Formula  Method  Remark  Result
rhombohedral B(01-12)/HfO<sub>2</sub>(001) [Pbca] interface  r2SCAN+rVV10 with HSE06 band edges  -  valence-band offset (B minus HfO<sub>2</sub>) 3.69 eV; conduction-band offset (B minus HfO<sub>2</sub>) -0.27 eV
cubic ScNiSb(110)/cubic InAs(110) interface  r2SCAN+rVV10 with HSE06 band edges  -  valence-band offset (ScNiSb minus InAs) 0.885 eV; conduction-band offset (ScNiSb minus InAs) 0.954 eV
NaCl-type LiH(100)/tetragonal PbTiO<sub>3</sub>(100) interface  r2SCAN+rVV10 with HSE06 band edges  -  valence-band offset (LiH minus PbTiO<sub>3</sub>) 0.694 eV; conduction-band offset (LiH minus PbTiO<sub>3</sub>) 1.80 eV
corundum-type Cr<sub>2</sub>O<sub>3</sub>(0001)/hexagonal BN(0001) interface  r2SCAN+rVV10 with HSE06 band edges  -  valence-band offset (Cr<sub>2</sub>O<sub>3</sub> minus BN) 0.846 eV; conduction-band offset (Cr<sub>2</sub>O<sub>3</sub> minus BN) -0.126 eV
P3121 BeF2(10-10) on R-3c Ga2O3(10-11)  r2SCAN+rVV10 with HSE06 band edges  -  valence-band offset (BeF<sub>2</sub> minus Ga<sub>2</sub>O<sub>3</sub>) -2.59 eV; conduction-band offset (BeF<sub>2</sub> minus Ga<sub>2</sub>O<sub>3</sub>) 3.84 eV
tetragonal HgCdTe<sub>2</sub>(100) [zincblende (110)]/mullite-type Bi<sub>2</sub>Al<sub>4</sub>O<sub>9</sub>(100) interface  r2SCAN+rVV10 with HSE06 band edges  -  valence-band offset (HgCdTe<sub>2</sub> minus Bi<sub>2</sub>Al<sub>4</sub>O<sub>9</sub>) 0.69 eV; conduction-band offset (HgCdTe<sub>2</sub> minus Bi<sub>2</sub>Al<sub>4</sub>O<sub>9</sub>) -2.74 eV
Pnma GdGaO3(001) on Pm-3m CsHgF3(110)  r2SCAN+rVV10 with HSE06 band edges  4f levels left out  valence-band offset (GdGaO<sub>3</sub> minus CsHgF<sub>3</sub>) 0.812 eV; conduction-band offset (GdGaO<sub>3</sub> minus CsHgF<sub>3</sub>) 4.30 eV
Fm-3m Cs2TeBr6(111) on Pnma SnS(100)  r2SCAN+rVV10 with HSE06 band edges  -  valence-band offset (Cs<sub>2</sub>TeBr<sub>6</sub> minus SnS) -1.70 eV